Computed values

PBEsol+DMFT gives MoAl (Pmma, #51) an electronic heat capacity coefficient γ of 2.920 mJ/(mol K²).
PBEsol+DMFT gives a VCo₃(0001) slab (P6₃/mmc, #194) (d_slab = 12.0 Å) an electronic heat capacity coefficient γ of 23.184 mJ/(mol K²).
PBEsol+DMFT gives La2Ir2Pd (C2/m) an electronic heat capacity coefficient γ of 7.795 mJ/(mol K²).
PBEsol+DMFT gives Co2Au3In2Bi (Pmm2) an electronic heat capacity coefficient γ of 75.184 mJ/(mol K²).
In experiments on Fe0.3333TiS2 (alloy), the Sommerfeld coefficient is 30 mJ/(mol K²). PBEsol+DMFT gives Ti3FeS6 (R-3) an electronic heat capacity coefficient γ of 16.40 mJ/(mol K²).
PBEsol+DMFT predicts that Pd₇Cd (Fm3̄m, #225) has an electronic heat capacity coefficient γ of 29.104 mJ/(mol K²).
PBEsol+DMFT gives Ru₂O₃ (C2/c, #15) an electronic heat capacity coefficient γ of 11.365 mJ/(mol K²).
PBEsol+DMFT gives Pd₂PtAg (P4/mmm, #123) an electronic heat capacity coefficient γ of 15.688 mJ/(mol K²).
PBEsol+DMFT predicts that a (111) film of Pd2Ni6N (about 8 Å thick (on the ordered crystal's own axes), with V for the outermost Ni) has an electronic heat capacity coefficient γ of 51.138 mJ/(mol K²).
PBEsol+DMFT predicts that Hf₂TiTe₆ (P3̄m1, #164) ((0001) in-plane biaxial strain of -1%) has an electronic heat capacity coefficient γ of 7.650 mJ/(mol K²).
PBEsol+DMFT gives Ag₄Co₃IrTe₈ (R3̄m, #166) ((0001) in-plane biaxial strain of -2%) an electronic heat capacity coefficient γ of 19.86 mJ/(mol K²).
PBEsol+DMFT predicts that Pd₃InSn₂ (P6/mmm, #191) has an electronic heat capacity coefficient γ of 3.060 mJ/(mol K²).
PBEsol+DMFT predicts that IrCo₂Pt₂ (P4/n, #85) has an electronic heat capacity coefficient γ of 49.065 mJ/(mol K²).
Experimentally, Co (P63/mmc) has a Sommerfeld coefficient of 4.73 mJ/(mol K²) (low-temperature specific heat). PBEsol+DMFT predicts that Co (Fm-3m) has an electronic heat capacity coefficient γ of 10.88 mJ/(mol K²).
PBEsol+DMFT predicts that WTiS₂Se₂ (P3m1, #156) has an electronic heat capacity coefficient γ of 3.342 mJ/(mol K²).
PBEsol+DMFT gives PtNi₂Te₃Se₂S (P1, #1) an electronic heat capacity coefficient γ of 9.495 mJ/(mol K²).